r²SCAN+rVV10 run on Sr2CdCl6 (P21/c) finished: effective mass of electrons = 0.59 m_0
r2SCAN run on rhombohedral Sr₃MgPtO₆ (R3̄c) finished: in-plane (ab) hole effective mass = 4.3 m_0, effective hole mass along the crystallographic c axis = 1.4 m_0
r2SCAN run on monoclinic Ba₆PdAg₃ (P2₁/c) finished: dNN(Ba–Pd) = 3.12 Å, dNN(Ba–Ag) = 3.28 Å
r2SCAN run on cubic NiSbSe (P2₁3) finished: energy below which phonons contribute half of the electrical resistivity at 77 K = 14 meV